| Crystal | Space group | Functional | Result |
|---|---|---|---|
| Ba2InAlO5 | Imma, No. 74 | r2SCAN meta-GGA | field gradient Vzz (Ba) 10.7 ×10²¹ V/m²; field gradient's asymmetry (Ba) 0.43; quadrupole coupling size (Ba) 61.3 MHz; highest NQR line (Ba) 31.6 MHz; field gradient Vzz (In) 13.8 ×10²¹ V/m²; field gradient's asymmetry (In) 0.23 |
| KGaP2S7 | C2, No. 5 | r2SCAN meta-GGA | field gradient Vzz (K) 1.34 ×10²¹ V/m²; field gradient's asymmetry (K) 0.51; quadrupole coupling size (K) 1.95 MHz; highest NQR line (K) 1.02 MHz; field gradient Vzz (Ga) -2.13 ×10²¹ V/m²; field gradient's asymmetry (Ga) 0.16 |
| Sc12Co6Si | Im-3, No. 204 | r2SCAN meta-GGA | field gradient Vzz (Sc) -2.29 ×10²¹ V/m²; field gradient's asymmetry (Sc) 0.31; quadrupole coupling size (Sc) 12.2 MHz; highest NQR line (Sc) 2.59 MHz; field gradient Vzz (Co) 5.97 ×10²¹ V/m²; field gradient's asymmetry (Co) 0.63 |
| kotoite-type Mg3(BO3)2 | - | r2SCAN meta-GGA | field gradient Vzz (B) 2.92 ×10²¹ V/m²; field gradient's asymmetry (B) 0.03; quadrupole coupling size (B) 2.87 MHz; highest NQR line (B) 1.43 MHz |
| MnGe2F6 | C2/c, No. 15 | r2SCAN+U+rVV10 | field gradient Vzz (Mn) 5.24 ×10²¹ V/m²; field gradient's asymmetry (Mn) 0.45; quadrupole coupling size (Mn) 41.8 MHz; highest NQR line (Mn) 12.1 MHz; field gradient Vzz (Ge) -19.1 ×10²¹ V/m²; field gradient's asymmetry (Ge) 0.16 |
| C17H15ClO2S | P-1, No. 2 | r2SCAN+rVV10 | field gradient Vzz (S) -19.5 ×10²¹ V/m²; field gradient's asymmetry (S) 0.16; quadrupole coupling size (S) 32.8 MHz; highest NQR line (S) 16.4 MHz; field gradient Vzz (Cl) 35.0 ×10²¹ V/m²; field gradient's asymmetry (Cl) 0.11 |
| Rb2H2Te | C2/c, No. 15 | r2SCAN+rVV10 | field gradient Vzz (Rb) 0.99 ×10²¹ V/m²; field gradient's asymmetry (Rb) 0.08; quadrupole coupling size (Rb) 3.19 MHz; highest NQR line (Rb) 1.60 MHz; field gradient Vzz (H) 3.08 ×10²¹ V/m²; field gradient's asymmetry (H) 0.00 |
| Hf6IrIn2 | P-62m | r2SCAN meta-GGA | field gradient Vzz (In) 17.3 ×10²¹ V/m²; field gradient's asymmetry (In) 0.00; quadrupole coupling size (In) 323 MHz; highest NQR line (In) 53.9 MHz |
| CrMn2InN | P4/mmm, No. 123 | r2SCAN meta-GGA | field gradient Vzz (Cr) -5.04 ×10²¹ V/m²; field gradient's asymmetry (Cr) 0.00; quadrupole coupling size (Cr) 18.3 MHz; highest NQR line (Cr) 9.14 MHz; field gradient Vzz (Mn) -5.32 ×10²¹ V/m²; field gradient's asymmetry (Mn) 0.41 |
| Zr2Fe3Si | P63/mmc, No. 194 | r2SCAN meta-GGA | field gradient Vzz (Zr) -1.97 ×10²¹ V/m²; field gradient's asymmetry (Zr) 0.00; quadrupole coupling size (Zr) 8.39 MHz; highest NQR line (Zr) 2.52 MHz; field gradient Vzz (Fe) -3.75 ×10²¹ V/m²; field gradient's asymmetry (Fe) 0.24 |
| LaZrSn | P4/nmm, No. 129 | r2SCAN meta-GGA | field gradient Vzz (La) -2.62 ×10²¹ V/m²; field gradient's asymmetry (La) 0.00; quadrupole coupling size (La) 13.1 MHz; highest NQR line (La) 2.80 MHz; field gradient Vzz (Zr) -1.69 ×10²¹ V/m²; field gradient's asymmetry (Zr) 0.00 |
| Ni4Rh2Pt3 | C2/m, No. 12 | r2SCAN meta-GGA | field gradient Vzz (Rh) -0.56 ×10²¹ V/m² |
| Sc3Ge2 | R-3 | r2SCAN meta-GGA | field gradient Vzz (Ge) 5.74 ×10²¹ V/m²; field gradient's asymmetry (Ge) 0.33; quadrupole coupling size (Ge) 27.2 MHz; highest NQR line (Ge) 4.49 MHz |
| TiNi6Al6 | Immm, No. 71 | r2SCAN meta-GGA | field gradient Vzz (Ti) -2.89 ×10²¹ V/m²; field gradient's asymmetry (Ti) 0.15; quadrupole coupling size (Ti) 17.2 MHz; highest NQR line (Ti) 3.69 MHz |
| LaFe2P2 | I4/mmm, No. 139 | r2SCAN meta-GGA | field gradient Vzz (P) -0.72 ×10²¹ V/m²; field gradient's asymmetry (P) 0.00 |
| CoGa2S4 | I-42m | r2SCAN meta-GGA | field gradient Vzz (Co) -3.17 ×10²¹ V/m²; field gradient's asymmetry (Co) 0.00; quadrupole coupling size (Co) 32.2 MHz; highest NQR line (Co) 6.91 MHz; field gradient Vzz (Ga) 0.38 ×10²¹ V/m²; field gradient's asymmetry (Ga) 0.05 |